We ran r²SCAN+rVV10 on Tl2BiP2S7 in C2/c and found that its nearest neighbours (P–S) is 1.98 Å, its nearest neighbours (Bi–S) is 2.77 Å and its nearest neighbours (Tl–S) is 3.09 Å.

We ran PBEsol, for the best-conducting or the mean polarisation on TiNbO$_{4}$ in Cmmm (wavelength: 633, thickness: 10) and found that its energy of the lowest plasmon for the best-conducting or the mean polarisation is 1.73 eV.

When HfZrCu$_{2}$Si$_{4}$ in P4mm is calculated with r²SCAN, the mean Bader basin volume (Hf) is 13.5 Å³, the mean Bader basin volume (Zr) is 13.8 Å³, the mean Bader basin volume (Cu) is 12.3 Å³ and the mean Bader basin volume (Si) is 17.6 Å³.

We ran r²SCAN with HSE06's shift on TiO$_{2}$-Ta$_{2}$O$_{5}$-ZrO$_{2}$-Al$_{2}$O$_{3}$ glass (23.6 mol% ZrO$_{2}$, 14.3 mol% Ta$_{2}$O$_{5}$ and 9.9 mol% Al$_{2}$O$_{3}$, balance TiO$_{2}$) (remark: a learned potential made the glass) and found that its calculated Tauc gap is 4.234 eV and its refractive index at 633 nm is 2.181.

When anti-ThCr2Si2-type Er2BiO2 in I4/mmm is calculated with r²SCAN, the shear modulus is 38.2 GPa, the Young's modulus is 99.0 GPa, the Poisson ratio is 0.30, the density is 9.82 g/cm³, the hydrostatic bulk modulus is 79.0 GPa and the universal anisotropy index is 1.1.

We ran r²SCAN on KRhHfS$_{3}$ in P2$_{1}$/m and found that its plasma frequency is 1.92 eV, its rms Fermi velocity is 3.36 ×10⁵ m/s, its resistivity times mean free path is 46.1 ×10⁻¹⁶ Ω m², its lowest plasma frequency is 0.24 eV, its highest plasma frequency is 3.27 eV and its resistivity times mean free path along best axis is 16.2 ×10⁻¹⁶ Ω m².

We ran r²SCAN+rVV10 on Nb3SeBr7 in P3m1 (at 600 K) and found that its frequency below which heat is carried in 100 nm grains (50%) is 43 cm-1 and its frequency below which heat is carried in 100 nm grains (90%) is 85 cm-1.

We ran r²SCAN+rVV10 on C$_{12}$H$_{12}$CuN$_{2}$O$_{7}$S in P$\bar{1}$ and found that its calculated band gap is 1.8 eV.

We ran r²SCAN+SOC on Zr$_{2}$Au$_{4}$Cd$_{3}$ in C2/m (remark: doubtful: it includes the strain energy of another functional's geometry) and found that its energy of formation is -0.4 eV/atom.

When Ca$_{2}$CrTaO$_{6}$ in P2$_{1}$/c is calculated with HSE06, the calculated least direct gap is 4.28 eV, the density is 5.93 g/cm³ and the energy above competing phases is -21 meV/atom.

When TiN on Cd2SeTe(110) is calculated with r²SCAN, the interface energy is 1.63 J/m².

We ran PBEsol on MgCo$_{2}$O$_{3}$ in C2/m and found that its density of states within about 0.4 eV of the Fermi level is 0.831 states/eV per atom, its spin polarisation near the Fermi level is -81.32 % and its largest spin moment on one atom is 2.576 μB.